DFT results

At the PBEsol+DMFT level, Nb3Mo3Al2 in R32 (at the lattice parameters of W3Mo3Al2) shows an electronic specific-heat coefficient γ of 18.712 mJ/(mol K²). At the DFT-r2SCAN level, LaRhIn2 in Cmcm shows a hull distance of 0.0 meV per atom, a cohesive energy (E_coh) of 4.31 eV/atom, a Fermi-level density of states of 0.40 per eV per atom, an unrenormalized Sommerfeld coefficient γ0 of 3.76 mJ/(mol K²) and a mass per unit volume of 8.42 g cm⁻³.